{"compound": "tetragonal intermetallic Hf₂Au₃Rh", "space_group": "No. 99", "method": "MACE-MPA-0 (machine-learned potential)", "lowest optical phonon at the zone centre (negative if imaginary) [cm⁻¹]": 65.85}
{"compound": "cubic intermetallic LiNbOsPb", "space_group": "No. 216", "system": "using the LiNbOsSn cell parameters", "method": "MACE-MPA-0+D3(BJ) (machine-learned potential)", "lowest optical phonon at the zone centre (negative if imaginary) [cm⁻¹]": 173.6}